Simulation summary

Li2GeSSe2 in Cmc2_1
functional: PBEsol+D3
conventional cell volume: 523.4 Å³
number of atoms in the cell: 24

SnO2 in Pbcn
functional: r2SCAN+rVV10
conventional cell volume (36 atoms): 429.1 Å³

NbRuSb in F-43m
functional: HSE06+D3
conventional cell volume: 221.5 Å³
number of formula units Z: 4
volume per atom: 18.46 Å³

Ba2CeUO6 in C2/m
functional: r2SCAN+U
conventional cell volume: 348.6 Å³
number of atoms in the cell: 20
volume per atom: 17.43 Å³